DFT results

LDA gives BiSbTe<sub>3</sub> [R3m] a unit cell volume (hexagonal axes) of 483.7 Å³ and a number of formula units Z of 3.

r²SCAN+D4+SOC predicts that LaMgSrBaTe<sub>4</sub> [P2/m] has a unit cell volume of 277.8 Å³ and a number of atoms in the cell of 8.

PET-OMat-S (machine-learned potential) gives Mn<sub>2</sub>B<sub>2</sub>Ge [Cmmm] a unit cell volume (10 atoms) of 95.08 Å³.

PET-OMat-S (machine-learned potential) predicts that the Pt-Ag-Cu-Ni compound PtAgCuNi [Pmmm] has a unit cell volume (4 atoms) of 55.52 Å³.

PBEsol gives germanium ditelluride (GeTe<sub>2</sub>) [P4<sub>2</sub>/mnm] a unit cell volume (Z = 2) of 178.5 Å³ and a volume per atom of 29.75 Å³.

mBEEF predicts that K<sub>2</sub>GeH<sub>6</sub> [Fm-3m] has a unit cell volume of 518.4 Å³, a number of atoms in the cell of 36 and a volume per atom of 14.40 Å³.

r2SCAN gives Hg<sub>2</sub>CdSTe<sub>2</sub> [Cmc2<sub>1</sub>] a unit cell volume of 764.4 Å³ and a number of atoms in the cell of 24.

r²SCAN+rVV10 gives Ta4Se9 [Amm2] a unit cell volume of 642.7 Å³ and a number of atoms in the cell of 26.